ZrCu₃Zn₉ (C2/m) / r2SCAN / bulk resistivity times mean free path along the axis where the product is largest 16.1 ×10⁻¹⁶ Ω m²